Calculated properties

| Formula | Symmetry | Functional | Remark | Result |
|---|---|---|---|---|
| Sc2HfGaC | No. 123 | r2SCAN meta-GGA | metallic, and in good metals electrons carry most of the heat | K/G 1.23; longitudinal sound velocity 6.23 km/s; vt 3.89 km/s; average elastic wave velocity vm 4.28 km/s; θD 491 K; minimum lattice thermal conductivity 1.2 W/(m·K) |
| Fe3VSb2(PO4)6 | No. 1 | r²SCAN+U | - | absolute local spin moment on V including SOC 1.54 μ_B; total spin moment M_spin with spin–orbit coupling (SOC) 3.00 μB per formula unit |